| formula | space group | method | result |
|---|---|---|---|
| RuCo8 | I4/mmm, #139 | PBEsol | unit cell volume 194.2 Å³; number of formula units Z 2 |
| WTiNbVO8 | Pm | PET-OMat-S (machine-learned potential) | volume of the unit cell 139.3 Å³; number of formula units Z 1 |
| KY2NiO5 | Immm, #71 | r2SCAN+U | unit cell volume (18 atoms) 236.0 Å³ |
| Al2PSb | P4/mmm, #123 | PET-OMAD-S (machine-learned potential) | cell volume 78.48 Å³; number of formula units Z 1; volume per atom 19.62 Å³ |
| ZnCd3As4O14 | C2, #5 | MACE-MPA-0 (machine-learned potential) | unit-cell volume (44 atoms) 612.9 Å³ |
| Mo2Al | I4/mcm, #140 | r2SCAN+rVV10 | unit cell volume (12 atoms) 183.0 Å³ |
| SrCaGa4O8 | P21/c, #14 | HSE06 | conventional cell volume (56 atoms) 779.5 Å³ |
| NiAu2In4 | R-3m, #166 | HSE06 | unit cell volume (hexagonal axes, Z = 3) 451.8 Å³ |